With r²SCAN+rVV10 with HSE06 band edges, we obtain for the N_O defect in dehydroxylated pyrophyllite (Al₂Si₄O₁₁) in P-1, #2 (lattice site 2i, frac. coords [0.4, 0.18, 0.63]) a zero-phonon energy for electron capture at a centre of charge 0 of 3.89 eV, a reorganisation energy λ for electron capture by a centre of charge 0 of 1.42 eV, a mean energy of the phonons coupled to electron capture by a center of charge 0 of 99 meV, a lower limit on the Huang–Rhys factor for electron capture by a center of charge 0 of 14.3 and a PL peak position for radiative electron capture by the 0 charge state of 2.48 eV. With r2SCAN, we obtain for YGa₃N₄ in I-42m, #121 a lowest q = 0 optical phonon frequency ν_opt (minus sign if imaginary) of 177.4 1/cm, a mean electronic dielectric constant ε_∞ of 6.062, a polarization-averaged long-wavelength refractive index of 2.462 and an extraordinary minus ordinary refractive index of -0.005. With HSE06, we obtain for RhPS in P213 an ε_∞ of 13.8, a RI of 3.72, a Δn of 0.000, a below-bandgap Fresnel reflectance of 0.332 and an electronic polarisability of 8.79 Å³ per formula unit. With r²SCAN+rVV10, we obtain for KC₂O₄N₅·2H₂O in P1, #1 a potassium electric field gradient (V_zz) of -1.06 ×10²¹ V/m², a potassium electric field gradient (EFG) asymmetry parameter of 0.44, a K quadrupolar coupling magnitude of 1.55 MHz and a highest-frequency K NQR line of 0.798 MHz. With r2SCAN, we obtain for Ti₄NiRu₃ in Pmmm, #47 a DOS at the Fermi level of 0.35 per eV per atom. With LDA, we obtain for the Ga_Hg defect in Ag₂HgSnSSe₃ in Cm, #8 (substitution level 1/4) (remark: doubtful: it includes the strain energy of another functional's geometry) a ΔE_sub of -0.56 eV. With r²SCAN+rVV10, we obtain for cubic Mo(110) deposited on hexagonal Lu(10-11) a work of separation per unit area of 3.63 J/m², a shortest interatomic distance across the interface of 2.77 angstrom and a ΔΦ (Mo relative to Lu) of 1.24 eV. With r²SCAN+rVV10, we obtain for In2AlAs3 in I-4m2 an average on-site force constant of In of 139 N/m, an average on-site force constant of Al of 143 N/m and an average on-site force constant of As of 160 N/m. Calculations on SrFeF₄ in C2/c, #15 with r²SCAN+U yield a net magnetic moment μ of 0.67 μB per atom. With HSE06, we obtain for Bi2Sn2Te5 in P-3m1 a calculated band gap of 0.00 eV. Calculations on Na₂CdZn₃AlGaS₈ in P1, #1 (cell parameters taken from Ag₂CdZn₃AlGaS₈) with r2SCAN yield a static k value of 7.4. With r²SCAN+rVV10, we obtain for amorphous Nb₂O₅-SiO₂-GeO₂ (molar ratio 24.2:46:29.8) (remark: a learned potential made the glass; the cells have voids) a harmonic specific heat at 100 K of 0.223 J g⁻¹ K⁻¹, a harmonic specific heat at 150 K of 0.332 J g⁻¹ K⁻¹, a harmonic specific heat at 200 K of 0.418 J g⁻¹ K⁻¹, a harmonic specific heat at 250 K of 0.488 J g⁻¹ K⁻¹, a harmonic specific heat at 300 K of 0.543 J g⁻¹ K⁻¹ and a harmonic specific heat at 400 K of 0.623 J g⁻¹ K⁻¹. With r2SCAN, we obtain for Ru₄Al₁₃ in C2/m, #12 a volume-specific absorption cross-section σ_abs/V of a small sphere in H₂O (400–700 nm) of 9.3 μm²/μm³ and a volume-specific absorption cross-section σ_abs/V of a small sphere in H₂O (700–1350 nm) of 6.5 μm²/μm³. With r2SCAN, we obtain for Ho₂AuIn₃ in P3m1, #156 a calculated density of 9.97 g/cm³, an energy relative to competing phases of 17 meV atom⁻¹ and a DOS at the Fermi level of 0.15 per eV per atom. With r²SCAN+U, we obtain for cubic MnZrF₆ a formation energy relative to the convex hull of 17 meV atom⁻¹ and a calculated density of 3.08 g/cm³. Experiment gives it a density of 3.177 g/cm³ (cubic, ordered ReO3 type, X-ray density). With derived from first-order quasi-harmonic phonons in HSE06 (with r²SCAN's k-mesh correction), we obtain for AlSiCN in Pmc2₁, #26 a thermoelastic relaxation strength Δ_TE (HSE06, T = 300 K) of 2.31 parts per thousand. Calculations on TlPbInCl₆ in P312, #149 with r²SCAN+rVV10 yield an effective mass of holes in the a–b plane of 2.4 mₑ and a m*_h,∥c of 3.7 mₑ. With r2SCAN, we obtain for a (0001)-oriented surface of Mg₃Nb₆O₁₁ in P-3m1, #164 (a half-occupied layer of Mg termination above Mg and 3 O) a workfunction of 3.20 eV. Calculations on Mg₃Pd₄Ag in R-3m, #166 with r2SCAN yield a L* of 82, an a* value of -1, a CIE b* of 4 and a colour coordinate C* (CIELAB) of 4. With PBEsol, we obtain for LuAg₂GaS₄ in I-4, #82 an elastic stiffness coefficient c13 of 61.63 GPa, an elastic stiffness coefficient c33 of 86.85 GPa, an elastic stiffness coefficient c44 of 14.37 GPa, a ν_VRH of 0.411, a polycrystalline longitudinal sound velocity of 3.935 km s⁻¹ and a transverse elastic wave velocity in the polycrystal of 1.531 km s⁻¹. With HSE06, we obtain for LaMn₂Ge₂N in Cmmm, #65 a maximum site-projected spin moment of 3.300 μ_B. With r2SCAN, we obtain for Ta₂NiRuSn₂ in I-42d, #122 a max. longitudinal piezo coefficient e of 1.03 C m⁻², a max. longitudinal piezo coefficient d of 6.4 pC/N, a maximum shear piezoelectric coefficient d of 11.2 pC/N, an absolute hydrostatic piezoelectric constant d_h of 0.0 pC/N, a largest longitudinal open-circuit electric field per unit uniaxial stress of 23.1 mV m/N and a (k_t²)_max of 1.4 %. With rVV10, we obtain for B2 CoAl an enthalpy of formation of -0.60 eV atom⁻¹. Experiment gives it a formation enthalpy of -26.4 kcal/mol (298 K). With r2SCAN, we obtain for the (001) surface of Ba2Si5N8 in Pmn21 (remark: may be polar) a surface formation energy of 2.02 J/m².